Within DFT-r2SCAN, largely disordered Sr deposited on a-ZrO2, interfacial oxygen 7 nm⁻² (remark: a learned potential made the glass; this method failed its lab check) is found to have a Φ_m,eff of 3.509 eV.